We ran r²SCAN on ScMgZn17 (R3m) and found that its wavelength of the reflectance dip is 670 nm and its dip reflectivity R_dip is 63 %.
When Cd₂TeS (P-4m2) is calculated with r²SCAN with spin–orbit coupling (remark: The undoped crystal's own electrons and holes change the coefficient by 10 μV/K or more up to 10¹⁸ per cm³ at 900 K, and the second set's often at heavier doping and lower temperature too. Those values hang on the gap, and on giving electrons and holes the same relaxation time. r2SCAN usually makes a gap too narrow. HSE06 gives these bands a gap of 1.15 eV), the intrinsic σ/τ at 600 K is 0.0015 ×10¹⁸ per Ω m s and the intrinsic σ/τ at 900 K is 0.037 ×10¹⁸ per Ω m s.
We ran r²SCAN with spin–orbit coupling on Ag₂GeTe₂S (Cmc2₁) (remark: The undoped crystal's own electrons and holes change the coefficient by 10 μV/K or more up to 10¹⁸ per cm³ at 300 K, up to 10¹⁹ at 600 K and up to 10²⁰ at 900 K, and the second set's often at heavier doping and lower temperature too. Those values, of which some even have their sign reversed, hang on the gap, and on giving electrons and holes the same relaxation time. r2SCAN usually makes a gap too narrow. HSE06 gives these bands a gap of 0.62 eV) and found that its intrinsic Seebeck coefficient at room temperature is -274 μV K⁻¹, its intrinsic Seebeck coefficient at 600 K is -136 μV K⁻¹ and its intrinsic Seebeck coefficient at 900 K is -55 μV K⁻¹.
We ran r²SCAN+rVV10 on Cs₃Na₂Br₅ (Immm) and found that its E_hull is 23 meV/atom, its cohesive energy is 3.13 eV/atom and its density is 3.96 g/cc.
When Ca₂LaTaN₄ (Pmn2₁) is calculated with r²SCAN, the frequency of the strongest Raman-active phonon is 406 cm^-1, the percentage of the total Raman spectral area in the strongest line is 16, the absolute Raman efficiency of the dominant peak is 210 ×10⁻⁹ per cm per sr, the total Raman scattering efficiency S is 1300 ×10⁻⁹ per cm per sr and the mean optical dielectric constant is 5.38.
We ran r²SCAN on Mo2Ir3B5 (Imm2) (remark: metallic, and in good metals electrons carry most of the heat) and found that its Pugh ratio (K/G) is 1.64, its longitudinal acoustic velocity is 6.62 km s⁻¹, its shear sound velocity is 3.84 km s⁻¹, its Debye velocity is 4.26 km s⁻¹, its Debye temp. is 577 K and its minimum lattice contribution to the thermal conductivity is 1.6 W/(m·K).
We ran r²SCAN on the (100) surface plane of CsNaPtAs₂ (Cmcm) (film thickness 6.8 Å) and found that its theoretical VBM–CBM gap is 0.58 eV.
We ran r²SCAN on WN₂ (P6₄22) and found that its density is 5.65 g/cc. As measured, WN2 (phase not stated) has a density of 7.7 g/cm³ (298 K).
When Al₂PAs (R3m) (+0.75% isotropic strain within the (0001) plane) is calculated with GGA-PBEsol, the volume is 21.9 A^3/atom.
When HfTa₂WO₁₀ (P4mm) is calculated with PET-OMat-S (machine-learned potential), the lowest q = 0 optical phonon frequency ν_opt (minus sign if imaginary) is 47.11 cm^-1.
When the Ag(111)–Sc₂Si₂O₇(110) interface is calculated with r²SCAN+rVV10, the interfacial distance is 2.37 angstrom.
We ran r²SCAN on SrIr₆SiAs₃ (P-6m2) and found that its ρλ product along the least favorable axis is 32.9 ×10⁻¹⁶ Ω m².
We ran r²SCAN+rVV10 on the (01-18) surface plane of HgCdTe₂ (R3m) (top layer CdTe (out of HgCdTe₂), then HgCdTe₂, from the bulk band edges) and found that its E_vac − E_VBM is 5.42 eV.
When amorphous Si45C23H21N11 at 2.408 g/cm³ is calculated with r²SCAN+rVV10 (remark: a learned potential made the glass), the optical dielectric constant is 6.63 and the static relative permittivity is 9.82.
We ran r²SCAN with HSE06 band edges on the point defect Gd_Ag in AgGeSiP₃ (Cm) (optimal growth conditions for forming the defect) (remark: further charges may be stable) and found that its defect formation energy at the valence band maximum (q = +2) is 2.72 eV and its defect formation energy at the valence band maximum (q = 0) is 2.55 eV.
When Sr₅LaAlHf₃Ge₂O₁₈ (C2) is calculated with r²SCAN, the E_f is -3.25 eV/atom.
When corundum-type In2O3 (R-3c) is calculated with PBEsol, with the gap widened to HSE06's, the electronic part of the relative permittivity after widening the bandgap to that of HSE06 is 4.4 and the static dielectric constant with the band gap corrected to the HSE06 value is 12.6.
We ran r²SCAN shifted to the HSE06 gap on Cs3BiPa2O9 (P-3m1) and found that its no(589 nm) is 2.35 and its real part of the refractive index for E ∥ c at 589 nm is 2.34.
When the point defect C_O in R-Nb₂O₅ (C2/m) (site at 0 0 0, multiplicity 2, Wyckoff letter a) is calculated with HSE, the ε(3+/4+) − Ev is 2.80 eV and the Ec − ε(3+/4+) is 1.02 eV.
When the (010) surface of LaIr2B2 (Fddd) (ending in B over LaIr2) is calculated with r²SCAN, the γ_surf is 1.61 J/m^2.
We ran r²SCAN+U on U₃O₈ (Ama2) and found that its E_f is -3.37 eV/atom. When U3O8 (Amm2) is measured, the formation enthalpy is -3536 kJ/mol, or -3.332 eV/atom (298 K, combustion calorimetry).
When a (110) film of HgTl (approximately 11 Å thick, with Mg on the outermost Hg sites) is calculated with r²SCAN (remark: doubtful), the DOS within ~0.2 eV of EF is 0.475 states/eV per atom.
When RbAgMnCl4 (P21/m) is calculated with r²SCAN+U+rVV10, the minimum Mn–Cl interatomic distance is 2.34 angstrom, the minimum Ag–Cl interatomic distance is 2.56 angstrom and the minimum Rb–Cl interatomic distance is 3.23 angstrom.
When Ba₂CaGa₂As₄ (C2/m) is calculated with HSE, the theoretical VBM–CBM gap is 0.52 eV.